Computed values

crystal & symmetry & functional & result \\
\hline
tetragonal Nb$_{15}$CrO$_{13}$ & P4/mmm, tetragonal & r2SCAN+DMFT at 600 K, paramagnetic & m*/m$_{band}$ (DMFT) 1.13; DMFT Sommerfeld coefficient C$_{el}$/T per formula unit 26.6 mJ/(mol K²); instantaneous on-site magnetic moment m$_{inst}$ (DMFT) 1.8 Bohr magnetons; long-time μ$_{loc}$ (DMFT) 0.26 Bohr magnetons; energy gap from paramagnetic DMFT 0.0 eV \\
tetragonal Nb$_{2}$TaO$_{6}$ & P4$_{2}$/mnm, tetragonal & PBEsol+DMFT at 600 K, paramagnetic & m*/m$_{band}$ (DMFT) 1.28; DMFT Sommerfeld coefficient C$_{el}$/T per formula unit 8.9 mJ/(mol K²); maximum instantaneous local moment along a single axis (DMFT) 1.44 Bohr magnetons; maximum persistent local moment μ$_{loc}$ (one Cartesian component, paramagnetic DMFT) 0.21 Bohr magnetons; energy gap from paramagnetic DMFT 0.0 eV \\